Formula	Space group	Case	Theory	Result
monoclinic IrLa4Pt	No. 12	-	r²SCAN	density of states at the Fermi level 0.94 per eV per atom
Mo3BN6	Cmc21	no spin	r²SCAN	average volume per atom 10.4 Å³/atom
monoclinic Ca3Cu3O16P4	No. 14	-	r²SCAN	electron effective mass along b 13 m0
NbMo3B4	Amm2	-	r²SCAN	Nb-site Vzz -0.83 ×10²¹ V/m²; EFG asymmetry parameter η at the Nb site 0.94; magnitude of the Nb quadrupole coupling constant 6.44 MHz; highest Nb NQR frequency 0.991 MHz
tetragonal Fe3GaRh4	No. 123	-	r²SCAN	Rh-site Vzz 1.16 ×10²¹ V/m²; EFG asymmetry parameter η at the Rh site 0.75; Ga-site Vzz 0.20 ×10²¹ V/m²; EFG asymmetry parameter η at the Ga site 0.00; magnitude of the Ga quadrupole coupling constant 0.807 MHz; highest Ga NQR frequency 0.403 MHz
Zn4Ta2O9	P-1	-	r²SCAN	elastic tensor component C24 20.8 GPa; elastic tensor component C25 10.7 GPa; elastic tensor component C26 -16.1 GPa; elastic tensor component C34 2.2 GPa; elastic tensor component C35 9.8 GPa; elastic tensor component C36 -5.7 GPa
tetragonal BiO4Sc	No. 109	-	r2SCANh	formation enthalpy -2.11 eV/atom
monoclinic O2Zr5	No. 15	-	r²SCAN	O-site Vzz 0.78 ×10²¹ V/m²; EFG asymmetry parameter η at the O site 0.94; magnitude of the O quadrupole coupling constant 0.484 MHz; highest O NQR frequency 0.129 MHz